Q: What does PET-MAD-S 1.6 (machine-learned potential) give for CsAsI₄ (Cmmm, #65)?
A: The unit cell volume (Z = 2) is 604.6 Å³.